Calculated properties

crystal; space group; method; result
CdPb4S3Se2; R3m, rhombohedral; r²SCAN; "conventional cell volume (hexagonal axes) 791.3 Å³; number of atoms in the cell 30"
BeK2Rb2As2; R-3m, rhombohedral; GGA-PBEsol; "unit cell volume (hexagonal axes) 745.6 Å³; number of atoms in the cell 21"
GaInCu2O4; P2/m, monoclinic; PW91; "unit cell volume 103.1 Å³; number of formula units Z 1"
Ho2Al7; C2/m; GGA-PBE; "volume of the conventional unit cell 348.3 Å³; number of atoms in the cell 18"
alpha-UNa2O4; -; r2SCAN+rVV10; cell volume (14 atoms) 189.6 Å³
CuBr; Fm-3m; revPBE+D3(BJ); unit cell volume (8 atoms) 146.0 Å³
Sr2RuPbO6; C2/m; MACE-MPA-0 (machine-learned potential); unit cell volume (Z = 2) 276.1 Å³
Cu5Ti3; P4/mmm, tetragonal; GGA-PBEsol; "cell volume 105.8 Å³; number of atoms in the cell 8; volume per atom 13.23 Å³"
AlIn2P3; P3m1, trigonal; PET-OMAD-S+D3(BJ) (machine-learned potential); unit-cell volume (6 atoms) 138.2 Å³
SnYSb2; P4/mmm, tetragonal; r²SCAN; unit cell volume (4 atoms) 120.5 Å³
In2RhBa2; C2/m, monoclinic; r²SCAN; "cell volume V 647.0 Å³; number of formula units Z 4"
V5Ti; P2/m, monoclinic; SOGGA; "volume of the conventional unit cell 80.77 Å³; number of atoms in the cell 6; volume per atom 13.46 Å³"